First-principles data

Compound  Space group  Functional  Result
WMo6  I4/mmm  EAM (force field)  unit cell volume 219.8 Å³; number of atoms in the cell 14; volume per atom 15.70 Å³
MgBe2As2  P-3m1  DFT (LDA)  unit cell volume (5 atoms) 76.68 Å³; volume per atom 15.34 Å³
Ac2MnPdO6  P21/c  r²SCAN+U  unit cell volume 262.8 Å³; number of atoms in the cell 20; volume per atom 13.14 Å³
BaRuGe4  I4/mcm  DFT (r2SCAN)  unit cell volume (24 atoms) 553.9 Å³
HPbOI  C2/m  optPBE-vdW  unit cell volume 364.2 Å³; number of formula units Z 4
MnVCo3Ni3  Amm2  DFT (PBEsol)  unit cell volume 169.8 Å³; number of formula units Z 2
Pb5ZnTe6  C2/m  DFT (PBEsol)  unit cell volume 757.4 Å³; number of formula units Z 2
ordered Ga0.5Al1.5Te3  P1  DFT (r2SCAN)  unit cell volume 326.4 Å³; number of atoms in the cell 10; volume per atom 32.64 Å³
GaB4P4Sb  I-4  PET-OMat-S (machine-learned potential)  unit cell volume (Z = 2) 289.2 Å³
Mg3Pt2In  P4/mmm  r²SCAN+SOC  unit cell volume 106.3 Å³; number of formula units Z 1
SnWS3Se  C2/m  r²SCAN+D3(BJ)  unit cell volume (Z = 4) 518.7 Å³
LaFe9In2  P4/mbm  DFT (PBE)  unit cell volume (Z = 2) 363.6 Å³
Y2CoRu2  Cmce  DFT (r2SCAN)  unit cell volume 390.2 Å³; number of atoms in the cell 20
LiGaSi2O6  C2  DFT (r2SCAN)  unit cell volume 662.8 Å³; number of atoms in the cell 40; volume per atom 16.57 Å³
lithium niobate-type magnesium metatitanate  -  hybrid DFT (HSE06)  unit cell volume (hexagonal axes) 303.7 Å³; number of atoms in the cell 30
LaPtI  P-3m1  rev-vdW-DF2  unit cell volume (6 atoms) 198.4 Å³
chalcopyrite cadmium tin diphosphide  -  MACE-MPA-0 (machine-learned potential)  unit cell volume (Z = 4) 420.3 Å³
α-aluminium  -  DFT (LDA)  unit cell volume (4 atoms) 63.30 Å³; volume per atom 15.83 Å³
ordered Zr0.5Ti0.5Si  Pmc21  DFT (PBE)  unit cell volume (16 atoms) 262.7 Å³; volume per atom 16.42 Å³
Ru2CoCuAl2  P4/mmm  SevenNet-0 (machine-learned potential)  unit cell volume 77.98 Å³; number of formula units Z 1
Ta  Fm-3m  DFT (PBEsol)  unit cell volume 72.83 Å³; number of atoms in the cell 4
BaCa3Co2Na2N2  Fmmm  hybrid DFT (HSE06)  unit cell volume 834.2 Å³; number of formula units Z 4; volume per atom 20.85 Å³
L21 VFe2Al  -  TPSS  unit cell volume 181.4 Å³; number of formula units Z 4; volume per atom 11.34 Å³
PbGe3SSe3  Cm  hybrid DFT (HSE06)  unit cell volume (Z = 2) 392.1 Å³; volume per atom 24.51 Å³